- ZrVIrSi2 (space group I-4m2): PBE (remark: another spin order may be lower) net moment per formula unit 2.20 μB